At the r2SCAN meta-GGA level, Mg2Ni12P7 [P-6] shows a magnetic moment of 0.00 μB/atom. According to vdW-DF2, LiF [I4/mmm] has a lowest optical phonon at the zone centre (negative if imaginary) of 164.9 cm⁻¹.